Computed values

Formula  Symmetry  Functional  Remark  Total magnetic moment [μB per formula unit]
BiTa2O6F  Imma  DFT-r2SCAN  -  0.00
Ag2Cr3S6Te  P-62m  DFT-PBEsol  another spin order may be lower  1.95
Na2TiIrO6  P2_1/c  DFT-r2SCAN  -  0.00
SrPb2Cl6  P-62m  vdW-DF-cx  -  0.00
KCr(SO4)2 (chromium potassium sulfate)  P-3  r²SCAN+U  -  3.0
TlCl (thallium chloride)  Fm-3m  r²SCANh  -  0.00
Ba3GaSb3  Pnma  r²SCAN+rVV10  -  0.00
CsRb2H2(BH4)  P3m1  r²SCAN+rVV10  -  0.00
UPdIn  P-62m  OFR2  other calculations of this phase find no net moment  2.41
Cs2RuF2I3Br  Fmm2  DFT-r2SCAN  another spin order may be lower  2.00
AgBi2  I4/mcm  DFT-r2SCAN  -  0.00
cristobalite-type BPO4  I-4  r²SCAN0  -  0.00
Ca4SbBr5  Immm  r²SCAN+rVV10  -  0.00
IrTeBr  P-3m1  r²SCAN+D4  -  0.00
InSe (indium monoselenide)  R-3m  r²SCAN+rVV10  -  0.00
PbNi3Mn4O12  R-3  PBE+U  another spin order may be lower  18.22
RbBaCrF5  I4/mmm  r²SCAN+U+rVV10  -  0.00
Rb2AgTaS4  Fddd  DFT-PBE  -  0.00
Dy2CuP2  P6_3/mmc  DFT-r2SCAN  4f moments left out  0.00
AuIn31Te16Se32  Cm  r²SCAN+rVV10  -  0.00
Pd3NiCu2  P4/mmm  DFT-PBEsol  -  1.32
Ag2Os3O9  Im-3  DFT-r2SCAN  -  1.01
Ti3O5 (trititanium pentoxide)  C2/m  r²SCAN+U  -  0.00
LiCuGe  P6_3/mmc  DFT-r2SCAN  -  0.00